DFT results

Hg7Sn (Fm-3m)
functional: HSE06
unit cell volume: 815.9 Å³
number of formula units Z: 4

Bi2SF4 (Cmc21)
functional: r2SCAN+rVV10
unit cell volume (28 atoms): 459.2 Å³
volume per atom: 16.40 Å³